First-principles data

crystal, symmetry, theory, lowest ω_opt(Γ) (< 0 if imaginary) [cm-1]
Cd2Ga2O5, R3m, PBEsol, 36.84